We ran r2SCAN+rVV10 on glassy Si0.5La0.39Zr0.11OxNy (N/(N+O) = 0.2) (remark: a learned potential made the glass) and found that its harmonic lattice specific heat CV at 100 K is 0.185 J/g·K, its harmonic lattice specific heat CV at 150 K is 0.272 J/g·K, its harmonic lattice specific heat CV at 200 K is 0.341 J/g·K, its harmonic lattice specific heat CV at 250 K is 0.396 J/g·K, its harmonic lattice specific heat CV at 300 K is 0.439 J/g·K and its harmonic lattice specific heat CV at 400 K is 0.500 J/g·K. When Ba5O6H2 (space group P-3m1) is calculated with HSE06, the calculated minimum vertical gap between the valence and conduction bands is 3.66 eV and the calculated band gap including spin-orbit coupling is 3.63 eV. We ran HSE06 on Mg2Zn2S3Te (space group P3m1) and found that its calculated min. direct gap is 1.123 eV. We ran r²SCAN on a (1 0 1) slab of Ba2Sb2Te5 (space group P2_1/c) and found that its surface energy per unit area is 0.19 J/m^2.